Q: What does r2SCAN give for a substitutional chlorine impurity at the oxygen site adjacent to a substitutional silicon impurity at the aluminum site in α-Al2O3 (space group R-3c) (remark: some electrons of Si_Al(-2) may be the host's own)?
A: The binding energy for Cl_{O} (q = +1) + Si_{Al} (q = -2) -> (Cl_{O}-Si_{Al}) (q = -1) (isolated defects minus complex) is 2.02 eV.

Task: estimate the PBE0 result for F on O's site next to interstitial H in Si2N2O (space group Cmc21).
Answer: binding energy for F_{O} (q = +1) + H_{i} (q = +1) -> (F_{O}-H_{i}) (q = +2) (isolated defects minus complex) -0.92 eV and binding energy for F_{O} (q = -1) + H_{i} (q = -1) -> (F_{O}-H_{i}) (q = -2) (isolated defects minus complex) 0.19 eV

Q: What does r2SCAN+rVV10 give for La4N2Te3 (space group Pnma) (600 K)?
A: The frequency ω at which the normalized cumulative κ_L of 100 nm grains reaches 50% is 38 1/cm and the frequency ω at which the normalized cumulative κ_L of 100 nm grains reaches 90% is 362 1/cm.

Q: What does r2SCAN give for Ba4PtTi2O10 (100) (space group Cmce) (a half-occupied layer of O termination above 2 O and Ba4PtTi2O4)?
A: The occupied surface-state energy relative to the VBM is 0.35 eV and the azimuthally averaged tensile surface stress is 0.4 N/m.

Q: What does N12 give for Ni2Mn3O8 (space group C2/m)?
A: The largest single-site spin moment (m_max) is 2.551 μ_B.

Task: estimate the r2SCAN result for LuNiO3 (001) (space group Imma) (a half-occupied layer of Lu termination above a half-occupied layer of O, O, a half-occupied layer of Lu and 2 Ni).
Answer: displacement of surface lutetium atoms away from the middle of the slab -0.54 Å

Q: What does r2SCAN+rVV10 give for KBiSnS3 (space group P2_1/m)?
A: The electron effective mass along b is 0.23 m₀, the effective mass of electrons along the ab-plane normal is 0.43 m₀ and the electron effective mass along the a axis is 1.9 m₀.

Q: What does HSE06 give for NdOsI (space group P-3m1) (remark: 4f levels left out)?
A: The calculated band gap E_g is 0.00 eV.

Task: estimate the r2SCAN with spin–orbit coupling result for negative charge carriers (e⁻) in wurtzite-stannite Cu2CdSiS4.
Answer: maximum PF/τ at 300 K 1.9 ×10¹⁰ W/(m K² s), maximum PF/τ at 600 K 5.3 ×10¹⁰ W/(m K² s) and maximum PF/τ at 900 K 13 ×10¹⁰ W/(m K² s)

Task: estimate the r2SCAN result for Cs3RbAu4 (space group Pm-3m).
Answer: volume per atom 46.7 Å³/atom

Task: estimate the r2SCAN+rVV10 with HSE06 band edges result for a silver antisite on the copper site in AgCu2TaSe4 (space group P-42m) (in the growth environment that most promotes this defect).
Answer: formation energy ΔE_f with the Fermi level at the center of the bandgap 0.19 eV

Task: estimate the HSE06 result for Bi on Ge's site next to interstitial O in diamond-cubic Ge (space group Fd-3m) (remark: shallow levels aren't counted).
Answer: highest stable charge state 1 e